First-principles data

La4SnBiSe2 (P2/m) | r2SCAN+rVV10 | electric field gradient Vzz at Sn: 1.11 ×10²¹ V/m² | Sn quadrupolar asymmetry parameter ηQ: 0.01 | electric field gradient Vzz at Bi: 5.28 ×10²¹ V/m² | Bi quadrupolar asymmetry parameter ηQ: 0.56 | Bi NQCC (absolute value): 53.8 MHz | position of the highest-frequency peak in the bismuth NQR spectrum: 8.74 MHz
Ta6W (R-3) | r²SCAN | electric field gradient Vzz at Ta: -4.09 ×10²¹ V/m² | Ta quadrupolar asymmetry parameter ηQ: 0.21 | Ta NQCC (absolute value): 313 MHz | position of the highest-frequency peak in the tantalum NQR spectrum: 66.8 MHz | electric field gradient Vzz at W: -2.24 ×10²¹ V/m² | W quadrupolar asymmetry parameter ηQ: 0.00